Simulation summary

Q: What does r2SCAN give for MgGa2SiN4 [Pmn2_1, no. 31]?
A: The magnetic moment per formula unit is 0.00 μB.

Task: estimate the r²SCANh result for Th3Ni3Sb4 [I-43d].
Answer: net moment per formula unit 0.00 μB

Q: What does r²SCAN+rVV10 give for RuAs4 [P2_1/c, no. 14]?
A: The magnetic moment is 0.00 μB per formula unit.

Task: estimate the HSEsol result for Na20Ag3BiGe8Se28 [P2, no. 3].
Answer: total magnetic moment 0.00 μB/formula unit

Q: What does mBEEF give for CdLa2MnO6 [R-3] (remark: another spin order may be lower)?
A: The total magnetic moment is 3.0 μB per formula unit.

Task: estimate the r²SCAN+rVV10 result for RbF2 [I4/mmm, no. 139].
Answer: net moment per formula unit 0.00 μB

Q: What does HSE06 give for Sr5La6Nb4O24 [C2/c, no. 15]?
A: The magnetic moment is 0.00 μB per formula unit.

Task: estimate the r²SCAN+rVV10 result for SrSbO2Cl [Cmcm, no. 63].
Answer: magnetic moment 0.00 μB per formula unit